First-principles data

| crystal | space group | functional | remark | result |
|---|---|---|---|---|
| strontium zirconium manganese oxide (Sr2ZrMnO6) | No. 123 | PBEsol | another spin order may be lower | magnetic moment per formula unit 3.0 μB |
| VO(PO4) | No. 12 | r2SCAN+rVV10 | - | total spin moment 0.00 μB per formula unit |
| TcAl2 | I4/mmm | r2SCAN | the magnetic order is undecided | magnetic moment 0.80 μB/formula unit |
| UAsS | No. 129 | r2SCAN | - | magnetic moment 2.71 μB per formula unit |